We ran r²SCAN+rVV10 on Bi2CaIn2 [#194] and found that its modulus of rigidity (G) is 20.3 GPa, its elastic modulus is 51.7 GPa, its Poisson's coefficient ν is 0.28, its ρ is 6.77 g/cm^3, its bulk modulus is 38.4 GPa and its elastic anisotropy (universal index) is 0.03.

When Cu4Ni3 [#139] is calculated with r²SCAN, the modulus of rigidity (G) is 73.5 GPa, the elastic modulus is 195 GPa, the Poisson's coefficient ν is 0.33, the ρ is 9.29 g/cm^3, the bulk modulus is 187 GPa and the elastic anisotropy (universal index) is 1.3.

We ran r²SCAN+U on CoMg5O6 [#12] and found that its modulus of rigidity (G) is 124 GPa, its elastic modulus is 299 GPa, its Poisson's coefficient ν is 0.21, its ρ is 4.09 g/cm^3, its bulk modulus is 171 GPa and its elastic anisotropy (universal index) is 0.14.

We ran r²SCAN on Sr2MgAu3Al4 [P-4m2] and found that its modulus of rigidity (G) is 31.1 GPa, its elastic modulus is 81.6 GPa, its Poisson's coefficient ν is 0.31, its ρ is 6.85 g/cm^3, its bulk modulus is 72.0 GPa and its elastic anisotropy (universal index) is 0.33.

When GaIr4Si3Y2 [#115] is calculated with r²SCAN, the modulus of rigidity (G) is 58.1 GPa, the elastic modulus is 158 GPa, the Poisson's coefficient ν is 0.36, the ρ is 10.9 g/cm^3, the bulk modulus is 187 GPa and the elastic anisotropy (universal index) is 0.20.

We ran r²SCAN on NiPSc2 [#38] and found that its modulus of rigidity (G) is 71.5 GPa, its elastic modulus is 178 GPa, its Poisson's coefficient ν is 0.25, its ρ is 4.47 g/cm^3, its bulk modulus is 117 GPa and its elastic anisotropy (universal index) is 0.18.

When C2TiW [#194] is calculated with r²SCAN, the modulus of rigidity (G) is 233 GPa and the elastic modulus is 566 GPa.

We ran r²SCAN on Be7N6Si [#166] and found that its modulus of rigidity (G) is 161 GPa and its elastic modulus is 386 GPa.